DFT results

When MnRuSi2 (space group #123) is calculated with r²SCAN, the energy above the convex hull is 129 meV atom⁻¹, the energy of cohesion is 5.12 eV atom⁻¹, the density of states at the Fermi level is 0.42 per eV per atom, the band-structure Sommerfeld coefficient γ_band is 3.96 mJ/(mol K²) and the ρ_calc is 7.67 g/cm^3.
When Pd5CuAu4 (space group P4/mmm) is calculated with r²SCAN, the energy above the convex hull is 14 meV atom⁻¹, the energy of cohesion is 3.91 eV atom⁻¹, the density of states at the Fermi level is 0.49 per eV per atom, the band-structure Sommerfeld coefficient γ_band is 11.6 mJ/(mol K²), the ρ_calc is 14.75 g/cm^3 and the SOC-corrected formation energy is -0.108 eV atom⁻¹.
When Cd2OS (space group #156) is calculated with r²SCAN, the energy above the convex hull is 139 meV atom⁻¹, the energy of cohesion is 2.88 eV atom⁻¹, the density of states at the Fermi level is 0.01 per eV per atom, the band-structure Sommerfeld coefficient γ_band is 0.08 mJ/(mol K²) and the ρ_calc is 5.53 g/cm^3.
When CeZnGeO (space group P4/nmm) is calculated with r²SCAN, the energy of cohesion is 4.81 eV atom⁻¹, the density of states at the Fermi level is 0.32 per eV per atom, the band-structure Sommerfeld coefficient γ_band is 3.00 mJ/(mol K²) and the ρ_calc is 7.00 g/cm^3.